First-principles data

Within r2SCAN+rVV10, RbAgPuCl5 [C2/c] is found to have a VB1–VB2 splitting in the spin channel of the VBM of 0.00 eV and a splitting between the highest spin-up and highest spin-down valence states of 1.37 eV.
C8H6O6Pb [P-1] was studied in r2SCAN+rVV10, where its electron effective mass m* equals 4.10 m0.
Within r2SCAN, Ag2Sn [C2/m] is found to have a reflectance at a wavelength of 450 nm of 71 %, a reflectance at a wavelength of 550 nm of 72 %, a reflectance at a wavelength of 633 nm of 75 % and a reflectance at a wavelength of 650 nm of 76 %.
Within r2SCAN, AgAl7 [P-1] is found to have an Im ε_inter at ħω = 0.5 eV of 221, an Im ε_inter at ħω = 0.75 eV of 117, an Im ε_inter at ħω = 1 eV of 62, an Im ε_inter at ħω = 1.25 eV of 40, an Im ε_inter at ħω = 1.5 eV of 32 and an Im ε_inter at ħω = 2 eV of 31.
lead molybdenum fluoride (PbMoF6) [P312] (uniaxial strain ε = +1.5% along [0001]) was studied in HSE06, where its largest on-site spin moment equals 1.730 μ_B, its strain energy equals 0.387 meV/atom and its uniaxial tensile stress (negative in compression) equals 0.502 GPa.
Within r2SCAN, the (110) face of CsCl-type iron monosilicide (13.5 Å slab) is found to have a surface energy per unit area of 1.88 J/m2.
Within r2SCAN+rVV10, SnGe2I6 [C2/m] is found to have an iodine 5p occupation number per atom of 5.2 and an iodine 5p band centre (filled states only, valence band top at zero) of -2.31 eV.
Within r2SCAN, HfTa5Nb6 [Immm] is found to have a cell volume per atom of 18.3 A^3/atom.
MgV2(BO3)2 [Pnnm] was studied in r2SCAN+U, where its mass per unit volume equals 3.77 g/cm³ and its ΔE vs. competing phases equals 29 meV/atom.
Within r2SCAN, potassium titanium molybdenum oxide (K2TiMo3O12) [R-3m] is found to have a splitting of the top two valence bands of 0.01 eV.
F on Se's site in Zn4TeSe3 [R3m] (site 3a at 0 0 0.56) was studied in HSE06, where its (−1/+1) CTL above the VBM equals 1.20 eV and its (−1/+1) CTL below the CBM equals 0.31 eV.
Neutral antisite Mg on the Y sublattice (Mg_{Y}) in MgY2SiO6 [R-3] (40-atom supercell, elemental reference states) was studied in AM05 (remark: doubtful: it includes the strain energy of another functional's geometry), where its formation energy E_f equals 4.94 eV.
Within r2SCAN, CsNa3Hg [P21/m] is found to have a Vzz(Cs) of -3.97 ×10²¹ V/m², an EFG asymmetry parameter η at the Cs site of 0.19, a Cs quadrupolar coupling magnitude of 0.329 MHz and a highest NQR transition frequency for Cs of 0.070 MHz.
Within HSE06+D3(BJ), Sn3S2Te4 [P3m1] (+4.5% uniaxial strain along [11-20], other dimensions held) is found to have a calculated band gap Eg of 0.00 eV.
magnesium chromium fluoride (MgCrF6) [R-3] (temperature: 600 K) was studied in r2SCAN+U, where its phonon frequency below which 50% of the heat is carried equals 80 cm-1 and its phonon frequency below which 90% of the heat is carried equals 330 cm-1.
tantalum cobalt boride (TaCoB2) [Pnma] was studied in r2SCAN, where its magnetic moment per atom equals 0.00 μB per atom.